Compound, Space group, Theory, "E_mix (ref. Fe3Zn and Fe3Al, both Pm-3m) [meV atom⁻¹]", Poisson's ratio (Hill), Polycrystalline longitudinal sound velocity [km/s], Shear sound speed (polycrystalline) [km/s], Debye temperature derived from elastic moduli [K]
Fe9AlZn2, "P-3m1, #164", GGA-PBEsol, -0.587, 0.342, 5.303, 2.597, 384.4